Computed values

At the r2SCAN level, avogadrite (KBF4) [Pnma] shows a unit cell volume (Z = 4) of 321.8 Å³.
At the HSE06+D3 level, Cl6 Pt1 Sr1 [R-3m] (remark: doubtful: it relaxed to a cell whose proportions differ from the given one's by over 8%) shows a unit cell volume (hexagonal axes) of 673.5 Å³ and a number of formula units Z of 3.
According to AM05, Sr4GeSI2 [P2/m] has a unit cell volume of 279.4 Å³ and a number of formula units Z of 1.
According to SevenNet-0 (machine-learned potential), As1 Na1 Pb1 [P42/mmc] has a unit cell volume of 191.7 Å³, a number of formula units Z of 2 and a volume per atom of 31.94 Å³.
According to MACE-MPA-0 (machine-learned potential), Al1 As2 Ga2 Sb1 [P3m1] has a unit cell volume (Z = 1) of 152.7 Å³.
According to PET-OMAD-S+D3(BJ) (machine-learned potential), Mo1 Si6 W2 [C222] has a unit cell volume of 231.7 Å³ and a number of atoms in the cell of 18.
At the HSE06 level, Cu5 W1 [P-62m] shows a unit cell volume (Z = 1) of 75.05 Å³.
At the PET-OMAD-S (machine-learned potential) level, HfNbCN [P4/mmm] shows a unit cell volume (Z = 1) of 45.19 Å³.
According to r2SCAN, CaMgF4 [I41/a] has a unit cell volume (Z = 4) of 296.6 Å³.
According to r2SCAN+rVV10, In4 O5 Te1 [C2/m] has a unit cell volume of 339.5 Å³ and a number of formula units Z of 2.
According to PET-MAD-S 1.6 (machine-learned potential), WAlSe4 [Cmmm] has a unit cell volume (Z = 2) of 267.6 Å³.
According to r2SCAN, Ni2Pd3Cu [P-3m1] has a unit cell volume of 79.38 Å³ and a number of formula units Z of 1.